Within r2SCAN+rVV10, Co(0001) [P6<sub>3</sub>/mmc] on top of ZrS<sub>3</sub>(001) [P2<sub>1</sub>/m] (remark: this method failed a lab check: work of separation) is found to have a W<sub>sep</sub> of 1.57 J/m2.
SiO<sub>2</sub>(001) [I-42d] on top of CdBr<sub>2</sub>(0001) [P6<sub>3</sub>mc] [4H polytype] was studied in r2SCAN+rVV10, where its W<sub>sep</sub> equals 0.674 J/m2, its shortest nearest-neighbour distance across the interface equals 2.19 Å and its interface dipole potential equals 2.28 eV.
Within r2SCAN+rVV10, Pm-3m NdZn(111) on P-3m1 Ta2C(0001) is found to have a W<sub>sep</sub> of 3.47 J/m2, a shortest nearest-neighbour distance across the interface of 2.73 Å and a Φ(NdZn) − Φ(Ta<sub>2</sub>C) of -1.50 eV.
Within r2SCAN+rVV10, Fm-3m LaBi(100) on Fm-3m YSe(100) is found to have a W<sub>sep</sub> of 0.724 J/m2, a shortest nearest-neighbour distance across the interface of 3.21 Å and a Φ(LaBi) − Φ(YSe) of 1.06 eV.
Fddd Sc2Se3(001) on F-43m BP(110) was studied in r2SCAN+rVV10, where its W<sub>sep</sub> equals 0.381 J/m2, its shortest nearest-neighbour distance across the interface equals 2.13 Å and its interface dipole potential equals -0.693 eV.
NaI(110) [Fm-3m] on top of ScAuSn(110) [F-43m], lattice match 2 was studied in r2SCAN+rVV10, where its W<sub>sep</sub> equals 0.934 J/m2, its shortest nearest-neighbour distance across the interface equals 3.05 Å and its interface dipole potential equals -1.40 eV.
Within r2SCAN+rVV10, MoB<sub>2</sub>(10-14) [R-3m] on top of WB<sub>2</sub>(0001) [P6<sub>3</sub>/mmc] is found to have a W<sub>sep</sub> of 5.11 J/m2, a shortest nearest-neighbour distance across the interface of 2.21 Å and a Φ(MoB<sub>2</sub>) − Φ(WB<sub>2</sub>) of -0.0733 eV.
the Ba(110)/ZrN(110) interface was studied in r2SCAN+rVV10, where its W<sub>sep</sub> equals 2.01 J/m2, its interfacial work of adhesion (bounded above by 2γ of the metal) equals 0.80 J/m2, its θ<sub>c</sub> equals 0 deg and its interlayer distance at the interface equals 2.34 Å.
Within r2SCAN+rVV10, CaB<sub>2</sub>O<sub>4</sub>(001) [Pbcn] on top of CsS(101) [Immm] is found to have a W<sub>sep</sub> of 0.174 J/m2, a shortest nearest-neighbour distance across the interface of 3.09 Å and an interface dipole potential of 0.633 eV.
Ti<sub>3</sub>Al(0001) [P6<sub>3</sub>/mmc] on top of Y<sub>2</sub>C(0001) [R-3m] was studied in r2SCAN+rVV10, where its W<sub>sep</sub> equals 2.95 J/m2, its shortest nearest-neighbour distance across the interface equals 2.96 Å and its Φ(Ti<sub>3</sub>Al) − Φ(Y<sub>2</sub>C) equals 0.43 eV.
CdTe(110) [F-43m] on top of ZrO<sub>2</sub>(110) [Fm-3m] was studied in r2SCAN+rVV10, where its W<sub>sep</sub> equals 0.65 J/m2, its shortest nearest-neighbour distance across the interface equals 2.10 Å and its interface dipole potential equals 1.41 eV.
P4/nmm HfSiS(001) on Fm-3m Na2S(110) was studied in r2SCAN+rVV10 (remark: this method failed a lab check: work of separation), where its W<sub>sep</sub> equals 0.302 J/m2.
SrCuAs(10-10) [P6<sub>3</sub>/mmc] on top of GeTe(100) [Fm-3m] was studied in r2SCAN+rVV10, where its W<sub>sep</sub> equals 0.91 J/m2, its shortest nearest-neighbour distance across the interface equals 2.60 Å and its interface dipole potential equals -0.29 eV.
Within r2SCAN+rVV10, Al<sub>2</sub>O<sub>3</sub>(100) [C2/m] on top of GaAs(110) [F-43m], lattice match 2 is found to have a W<sub>sep</sub> of 0.302 J/m2, a shortest nearest-neighbour distance across the interface of 3.05 Å and an interface dipole potential of 0.368 eV.
Within r2SCAN+rVV10, LaPd<sub>3</sub>(100) [Pm-3m] on top of YF<sub>3</sub>(010) [Pnma] (remark: this method failed a lab check: work of separation) is found to have a W<sub>sep</sub> of 0.61 J/m2.
Within r2SCAN+rVV10, Sr<sub>2</sub>GeSe<sub>4</sub>(100) [Ama2] on top of ScPtSb(110) [F-43m] is found to have a W<sub>sep</sub> of 1.04 J/m2, a shortest nearest-neighbour distance across the interface of 2.64 Å and an interface dipole potential of -0.77 eV.
Os(0001) [P6<sub>3</sub>/mmc] on top of W<sub>2</sub>C(010) [Pbcn] was studied in r2SCAN+rVV10, where its W<sub>sep</sub> equals 5.72 J/m2, its shortest nearest-neighbour distance across the interface equals 2.11 Å and its Φ(Os) − Φ(W<sub>2</sub>C) equals 0.80 eV.
Within r2SCAN+rVV10, I-42d CuInSe2(110) on F-43m CdS(110) is found to have a W<sub>sep</sub> of 1.10 J/m2, a smallest atom-to-atom distance between the two slabs of 2.26 Å and an interface dipole energy of -0.01 eV.
Within r2SCAN+rVV10, the TiN(001)/TaN-terminated Ta<sub>2</sub>N(10−11) interface is found to have a W<sub>sep</sub> of 1.79 J/m2, an interfacial work of adhesion (bounded above by 2γ of the metal) of 1.79 J/m2, a θ<sub>c</sub> of 90 deg and an interlayer distance at the interface of 2.10 Å.
Within r2SCAN+rVV10, Pm-3n Nb3Ge(111) on Fm-3m Rh(111) is found to have a W<sub>sep</sub> of 4.68 J/m2, a shortest nearest-neighbour distance across the interface of 2.47 Å and a Φ(Nb<sub>3</sub>Ge) − Φ(Rh) of -1.56 eV.
BaMg<sub>2</sub>Bi<sub>2</sub>(10-11) [P-3m1] on top of Mg<sub>2</sub>SiO<sub>4</sub>(100) [Pnma] was studied in r2SCAN+rVV10, where its W<sub>sep</sub> equals 0.90 J/m2, its shortest nearest-neighbour distance across the interface equals 2.00 Å and its interface dipole potential equals 1.28 eV.
Within r2SCAN+rVV10, ZnO(10-10) [P6<sub>3</sub>mc] on top of GaS(0001) [P6<sub>3</sub>/mmc] is found to have a W<sub>sep</sub> of 0.41 J/m2, a shortest nearest-neighbour distance across the interface of 3.05 Å and an interface dipole potential of 0.45 eV.
Within r2SCAN+rVV10, Sc<sub>2</sub>C(0001) [P-3m1] on top of Pb<sub>2</sub>ZrTiO<sub>6</sub>(100) [I4mm] [perovskite (110)] (remark: this method failed a lab check: work of separation) is found to have a W<sub>sep</sub> of 3.31 J/m2.
Pmmn Cu3Al(100) on Pm-3m YPt3(111) was studied in r2SCAN+rVV10, where its W<sub>sep</sub> equals 3.43 J/m2, its shortest nearest-neighbour distance across the interface equals 2.40 Å and its Φ(Cu<sub>3</sub>Al) − Φ(YPt<sub>3</sub>) equals 0.562 eV.